Simulation summary

Calculations on Cu4AlGaS6 [Cm] with HSE06 hybrid DFT yield a unit-cell volume of 443.2 Å³, a number of atoms in the cell of 24 and a volume per atom of 18.47 Å³.
Calculations on PdNiAs [P-62m] with r2SCAN meta-GGA yield a unit-cell volume of 124.0 Å³ and a number of formula units Z of 3.
With r2SCAN+D3(BJ), we obtain for ZnTaNO2 [I4/mcm] a unit-cell volume (20 atoms) of 225.7 Å³.
Calculations on Sc2Pt3Si2 [Pbam] with DFT (PBE) yield a unit-cell volume of 228.1 Å³ and a number of formula units Z of 2.
Calculations on CaAuGe2 [Cmcm] with DFT (PBEsol) yield a unit-cell volume of 335.7 Å³, a number of atoms in the cell of 16 and a volume per atom of 20.98 Å³.
With optPBE-vdW, we obtain for RuPSe [P2_1/c] a unit-cell volume of 203.6 Å³ and a number of atoms in the cell of 12.
Calculations on Na2H4InO4Br [P4/nmm] with r2SCAN meta-GGA yield a unit-cell volume (24 atoms) of 323.1 Å³ and a volume per atom of 13.46 Å³.
With HSE06 hybrid DFT, we obtain for Cd3Mg2Se4Te [Imm2] a unit-cell volume of 580.9 Å³ and a number of formula units Z of 2.
With r2SCAN meta-GGA, we obtain for Sr4FePtO8 [Cmmm] a unit-cell volume (Z = 2) of 379.7 Å³.
Calculations on Rh4CuZnGa2 [I4mm] with DFT (PBEsol) yield a unit-cell volume of 422.3 Å³, a number of formula units Z of 4 and a volume per atom of 13.20 Å³.
With PET-MAD-S 1.6 (machine-learned potential), we obtain for Ba2Al [I4/mmm] a unit-cell volume of 269.5 Å³, a number of formula units Z of 2 and a volume per atom of 44.92 Å³.
With r2SCAN meta-GGA, we obtain for ordered SiSe0.25S1.75 [C2] a unit-cell volume of 1182 Å³ and a number of atoms in the cell of 48.
With HSE06 hybrid DFT, we obtain for α-Li3BN2 a unit-cell volume (12 atoms) of 110.5 Å³.
With r2SCAN meta-GGA, we obtain for WAlB [Cmcm] a unit-cell volume (12 atoms) of 138.4 Å³ and a volume per atom of 11.53 Å³.
With r2SCAN+D3(BJ), we obtain for delafossite ScAgO2 a unit-cell volume (hexagonal axes, Z = 3) of 163.4 Å³.
With r2SCAN meta-GGA, we obtain for double perovskite Ba2ScNbO6 a unit-cell volume of 558.8 Å³ and a number of formula units Z of 4.
Calculations on MgZnNiMnTi4O12 [P1] with r2SCAN+U yield a unit-cell volume (Z = 1) of 208.2 Å³.
With PBE+D3(BJ), we obtain for LaYTe6 [Amm2] a unit-cell volume of 478.2 Å³ and a number of formula units Z of 2.
With r2SCAN meta-GGA, we obtain for SrMnTeO6 [P312] a unit-cell volume of 121.0 Å³ and a number of formula units Z of 1.
Calculations on CsRbSn4Cl5Br5 [P1] with PET-OMat-S (machine-learned potential) yield a unit-cell volume of 563.7 Å³ and a number of atoms in the cell of 16.
Calculations on Nb2O5 [C2/m] with r2SCAN+rVV10 yield a unit-cell volume (Z = 6) of 651.8 Å³.
Calculations on antifluorite K2S with DFT (PBEsol) yield a unit-cell volume (Z = 4) of 390.8 Å³.
With SevenNet-l3i5 (machine-learned potential), we obtain for InGa3AlN5 [R3m] a unit-cell volume (hexagonal axes) of 370.0 Å³ and a number of formula units Z of 3.
Calculations on Hf3TiO8 [I-42m] with DFT (PBEsol) yield a unit-cell volume of 255.8 Å³ and a number of formula units Z of 2.
With DFT (PBEsol), we obtain for NiCu [P-6m2] a unit-cell volume (2 atoms) of 21.56 Å³ and a volume per atom of 10.78 Å³.
With PET-OMat-S (machine-learned potential), we obtain for TiW2NbSi4 [Pmm2] a unit-cell volume of 121.3 Å³ and a number of atoms in the cell of 8.
With r2SCAN meta-GGA, we obtain for Ni15Zn4Sb [P4/mmm] a unit-cell volume (Z = 1) of 226.6 Å³.
Calculations on Cs2TaOCl5 [I4mm] with TM yield a unit-cell volume of 514.1 Å³ and a number of atoms in the cell of 18.
Calculations on CdHg4Se2Te3 [I-4m2] with r2SCAN+rVV10 yield a unit-cell volume (20 atoms) of 647.6 Å³.
With MACE-MPA-0 (machine-learned potential), we obtain for wurtzite BeO a unit-cell volume (Z = 2) of 28.28 Å³.
With DFT (PBEsol), we obtain for Sn2FeNbO6 [P4/mmm] a unit-cell volume of 120.5 Å³ and a number of formula units Z of 1.
With r2SCAN meta-GGA, we obtain for Pt3Cu2Ag [P-3m1] a unit-cell volume (Z = 1) of 86.52 Å³.